Calculated properties

| compound | space group | functional | remark | result |
|---|---|---|---|---|
| K2Cu4O(SO4)4 | P-421c, #114 | r2SCAN+U | - | unit-cell volume 850.0 Å³; number of formula units Z 2 |
| MnP2 | P6/mmm | r2SCAN+rVV10 | not the ground state | conventional cell volume 44.05 Å³; number of atoms in the cell 3 |